DFT results

Compound	Symmetry	Theory	Result
BaGdAuSe2S	Cmcm	r²SCAN+rVV10	hull distance 13 meV atom⁻¹; cohesive energy 4.92 eV per atom; mass per unit volume 7.38 g/cm³; formation energy per atom including spin-orbit coupling -1.782 eV per atom
lithium iron iodide LiFeI₄	P4̄2c	r²SCAN+U+rVV10	hull distance 64 meV atom⁻¹; mass per unit volume 4.17 g/cm³; formation energy per atom including spin-orbit coupling -0.596 eV per atom
YInV2O8	I-4m2	r2SCAN meta-GGA	hull distance 46 meV atom⁻¹; cohesive energy 5.96 eV per atom; mass per unit volume 4.70 g/cm³
rubidium sodium plutonium fluoride Rb₃Na₂PuF₉	P3̄m1	r²SCAN+U	hull distance 56 meV atom⁻¹; mass per unit volume 4.43 g/cm³